Al4CoZr [#51]
functional: r²SCAN
ħω_p: 3.02 eV
root mean square (RMS) electron velocity on the Fermi surface: 2.99 ×10⁵ m/s
resistivity–mean free path product (ρλ): 17.4 ×10⁻¹⁶ Ω m²
lowest plasma frequency ω_p: 2.14 eV
max. plasma freq.: 3.64 eV
ρ_0λ along the best axis: 12.2 ×10⁻¹⁶ Ω m²